First-principles data

r2SCAN+SOC predicts that ScHf2Ir3 (P4/mmm) has an electronic density of states near the Fermi level (within about 0.2 eV) of 0.559 states/eV per atom. vdW-DF-cx predicts that tetragonal MgNi$_{2}$Ga (P4/mmm) (with the lattice vectors of MgPd$_{2}$Ga) has an electronic density of states near the Fermi level (within about 0.2 eV) of 0.688 states/eV per atom, a mean magnitude of the group velocity on the Fermi surface of 4.070 10⁵ m/s and a largest on-site spin moment of 0.000 Bohr magnetons. DFT-LDA predicts that the (10$\bar{1}$0) surface plane of trigonal Nb$_{6}$C$_{5}$N (P$\bar{3}$1m) (13.8 Å thin film) has an electronic density of states near the Fermi level (within about 0.2 eV) of 0.547 states/eV per atom. r2SCAN meta-GGA gives orthorhombic LaPdGa$_{2}$Si (Imm2) an electronic density of states near the Fermi level (within about 0.2 eV) of 0.242 states/eV per atom, a direction-averaged Drude plasma frequency of 3.925 eV and a direction-averaged resistivity scaling figure of merit (ρ$_{0λ}$) of 22.54 10⁻¹⁶ Ω m². WC gives rhombohedral CuCrTe$_{2}$ (R$\bar{3}$m) (pressurized to 8 GPa) an electronic density of states near the Fermi level (within about 0.2 eV) of 0.424 states/eV per atom, a mean magnitude of the group velocity on the Fermi surface of 4.698 10⁵ m/s, a spin polarization around the Fermi energy of -16.39 % and a largest on-site spin moment of 2.135 Bohr magnetons. DFT (PBEsol) gives Nb2Mo5 (I4/mmm) an electronic density of states near the Fermi level (within about 0.2 eV) of 0.535 states/eV per atom. DFT-LDA gives Ti2GaN (P63/mmc) (+0.75% uniaxial strain along [0001]) an electronic density of states near the Fermi level (within about 0.2 eV) of 0.417 states/eV per atom. WC gives trigonal La$_{2}$Al$_{2}$Pb$_{3}$Ge (P3m1) an electronic density of states near the Fermi level (within about 0.2 eV) of 0.540 states/eV per atom.